Calculated properties

crystal, space group, theory, average volume per atom [Å³ per atom]
ScZr₂In, "P4/mmm, tetragonal", DFT-r2SCAN, 22.5
SrTi₂Pt₂, "I4/mmm, tetragonal", DFT-r2SCAN, 20.9